Formula, Symmetry, Method, Result
Cu5AlO4, R-3m, r2SCAN, average volume per atom 11.3 A^3/atom
Cu3Ni2RhO6, C2/m, r2SCAN+U, elastic stiffness constant C11 194 GPa; elastic stiffness constant C12 83.8 GPa; elastic stiffness constant C13 118 GPa; elastic stiffness constant C22 193 GPa; elastic stiffness constant C23 119 GPa; elastic stiffness constant C33 458 GPa